L12 TiPt3 (space group Pm-3m) by SevenNet-0 (machine-learned potential) -> unit cell volume (4 atoms) 61.77 Å³
Nb₂S₄Se₄SnTi (space group C2/m) by r2SCAN+rVV10 -> unit cell volume 519.8 Å³, number of atoms in the cell 24, volume per atom 21.66 Å³
Ba₄BiO₁₅ScTi₄ (space group Cmmm) by r²SCAN -> unit cell volume 641.5 Å³, number of atoms in the cell 50, volume per atom 12.83 Å³
chalcopyrite As₂CdGe by HSE -> unit cell volume (Z = 4) 405.0 Å³
Au₂CuSn (space group Fm3̄m) by r2SCAN+rVV10 -> unit cell volume (16 atoms) 280.3 Å³
TeZn (space group F4̄3m) by r²SCAN -> unit cell volume (8 atoms) 228.4 Å³
MnFe2 (space group Cmcm) by HSE -> unit cell volume 116.9 Å³, number of atoms in the cell 12
orthorhombic BiNbO₄ by GGA-PBE -> unit cell volume (Z = 4) 346.1 Å³
EuKS₄Si (space group P2₁) by GGA-PBE -> unit cell volume (Z = 2) 372.1 Å³
Ca₂O₃Zn (space group P3̄m1) by rMS-RPBEl -> unit cell volume (Z = 1) 77.37 Å³, volume per atom 12.90 Å³
SnSi5C4Ge2 (space group Cm) by GGA-PBEsol -> unit cell volume 341.7 Å³, number of formula units Z 2, volume per atom 14.24 Å³
Sc2CSe (space group R-3m) by GGA-PBE -> unit cell volume (hexagonal axes) 196.0 Å³, number of atoms in the cell 12
AsGa₂N (space group Pmc2₁) by PET-OMat-S (machine-learned potential) -> unit cell volume 136.2 Å³, number of atoms in the cell 8
ClFeO₄W (space group P4/nmm) by r2SCAN+U+rVV10 -> unit cell volume (Z = 2) 229.0 Å³
BaCaIrO₄ (space group I4mm) by GGA-PBEsol -> unit cell volume 192.7 Å³, number of atoms in the cell 14
BeTe (space group R3̄m) by r2SCAN+D3(BJ) -> unit cell volume (hexagonal axes, Z = 6) 280.3 Å³
BBaF₁₀P (space group P6̄2m) by GGA-PBE -> unit cell volume (Z = 3) 607.2 Å³
In₃S₂ (space group R3̄m) by HSE -> unit cell volume (hexagonal axes) 373.4 Å³, number of formula units Z 3
O₆ScY₃ (space group R3̄) by r2SCAN+D3(BJ) -> unit cell volume (hexagonal axes, 60 atoms) 839.2 Å³
AlInMgO₄ (space group R3m) by DFT-LDA -> unit cell volume (hexagonal axes, Z = 3) 230.8 Å³, volume per atom 10.99 Å³
Sc2ZrS4 (space group Cmmm) by r2SCAN+rVV10 -> unit cell volume (Z = 2) 274.5 Å³, volume per atom 19.61 Å³
K₃LuNb₂O₈ (space group P3̄m1) by r2SCAN+D3(BJ)-ATM -> unit cell volume (14 atoms) 236.3 Å³, volume per atom 16.88 Å³
BaCo₂N₂ (space group I4/mcm) by r²SCAN -> unit cell volume 328.4 Å³, number of formula units Z 4, volume per atom 16.42 Å³
AgGeMn (space group I4/mmm) by PET-OMat-S (machine-learned potential) -> unit cell volume (12 atoms) 201.4 Å³, volume per atom 16.78 Å³
Al₂GaZr (space group I4/mmm) by r2SCAN-L -> unit cell volume 139.0 Å³, number of formula units Z 2
MoN₅NbZr (space group P4mm) by r²SCAN -> unit cell volume (8 atoms) 109.7 Å³, volume per atom 13.71 Å³
tetragonal BiBrO (space group P4/nmm) by PBE+D3(BJ) -> unit cell volume 125.6 Å³, number of formula units Z 2
Fe₂LaSi₂ (space group I4/mmm) by r²SCAN -> unit cell volume (10 atoms) 171.5 Å³
CsIO₆Sn (space group P312) by r2SCAN+rVV10 -> unit cell volume (9 atoms) 162.8 Å³
PdAgSn2Al2 (space group P-6m2) by GGA-PBE -> unit cell volume (6 atoms) 125.5 Å³
Ag3HfH7 (space group Fmm2) by GGA-PBEsol -> unit cell volume 383.6 Å³, number of atoms in the cell 44
AlCuSSe (space group I2₁2₁2₁) by HSE -> unit cell volume 323.8 Å³, number of formula units Z 4